Rb₂CdP₂O₇ in P2₁/c by r2SCAN meta-GGA → unit cell volume (48 atoms) 836.2 Å³
Sr₄NTe₂F in P4mm by r2SCAN+rVV10 → unit-cell volume 221.7 Å³, number of formula units Z 1
PbCaTi₂O₆ in P4/mmm by DFT (PBE) → cell volume V (Z = 1) 120.9 Å³, volume per atom 12.09 Å³
FeCo3 in Fm-3m by r2SCAN meta-GGA → volume of the unit cell (Z = 4) 178.9 Å³, volume per atom 11.18 Å³
Cs₂AuInBr₆ in I4/mmm by optB88-vdW → unit-cell volume (20 atoms) 704.2 Å³
CCl₃F₃Si in C2/m by r2SCAN+rVV10 → conventional cell volume (32 atoms) 643.1 Å³
TaNb₅N₆ in R3 by r2SCAN meta-GGA → unit-cell volume (hexagonal axes) 471.8 Å³, number of formula units Z 3, volume per atom 13.11 Å³
Ca₂₄Co₅RhO₃₆ in P-3 by r2SCAN+U → unit cell volume (Z = 1) 801.9 Å³
AgAu5Sn2 in Pm by DFT (PBE) → volume of the unit cell 160.1 Å³, number of atoms in the cell 8, volume per atom 20.01 Å³
AgAuTe4 in P2/c by r2SCAN+rVV10 → volume of the unit cell (12 atoms) 340.3 Å³, volume per atom 28.36 Å³
ordered MgS₀.₅Te₀.₅ in I-42d by DFT-LDA → unit cell volume 430.8 Å³, number of atoms in the cell 16
ZrNi4Sn in F-43m by r2SCAN meta-GGA → unit cell volume (Z = 4) 324.2 Å³
Hf₂Ti₂N₃ in R3m by DFT-LDA → unit cell volume (hexagonal axes, Z = 3) 241.8 Å³
YScGaN₃ in Imm2 by r2SCAN+rVV10 → volume of the conventional unit cell (Z = 2) 143.0 Å³, volume per atom 11.91 Å³
SnPb₃S₈ in R-3 by r2SCAN meta-GGA → conventional cell volume (hexagonal axes) 982.1 Å³, number of formula units Z 3
ordered Hf₀.₅Zr₀.₅STe in Cm by rVV10 → cell volume V 330.5 Å³, number of atoms in the cell 12
Li₄C₃ in C2/m by r2SCAN+rVV10 → unit cell volume 135.9 Å³, number of atoms in the cell 14
wurtzite MgTe by AM05 → cell volume (Z = 2) 137.9 Å³
ScInAl2N4 in Pm by PET-MAD-S 1.6 (machine-learned potential) → conventional cell volume (8 atoms) 101.1 Å³, volume per atom 12.64 Å³
TiSiC₂ in R3m by DFT (PBEsol) → volume of the conventional unit cell (hexagonal axes, Z = 3) 139.2 Å³
rutile MoO₂ by r2SCAN meta-GGA → unit cell volume 65.65 Å³, number of formula units Z 2
Bi₁₆Sc₁₅InO₄₈ in R3 by r2SCANh → cell volume (hexagonal axes) 3317 Å³, number of formula units Z 3
CoPtCu in P3m1 by DFT (PBE) → conventional cell volume (Z = 1) 39.53 Å³
SrMnInP in P4/nmm by HSE06 hybrid DFT → unit cell volume 206.1 Å³, number of atoms in the cell 8
CuSi₂P₃ in Imm2 by r2SCAN meta-GGA → volume of the unit cell 213.6 Å³, number of formula units Z 2
WSi in P2₁3 by DFT-LDA → cell volume (Z = 4) 112.6 Å³
YScH₄ in P4/mmm by r2SCAN meta-GGA → cell volume (Z = 1) 62.10 Å³
Sc₂AlGa₃ in R-3m by PET-OMAD-S (machine-learned potential) → volume of the unit cell (hexagonal axes) 307.0 Å³, number of formula units Z 3, volume per atom 17.06 Å³
Ga₂Al₂N₃P in Pm by DFT (PBEsol) → unit-cell volume (Z = 1) 102.6 Å³
Ag2BeCl4 in R-3 by r2SCAN meta-GGA → volume of the unit cell (hexagonal axes) 3273 Å³, number of formula units Z 18, volume per atom 25.98 Å³
CdTiRuIr in Imm2 by DFT (PBEsol) → conventional cell volume 121.0 Å³, number of formula units Z 2, volume per atom 15.12 Å³
LiHgGaF₆ in P-31c by r2SCAN meta-GGA → volume of the conventional unit cell (Z = 2) 220.9 Å³, volume per atom 12.27 Å³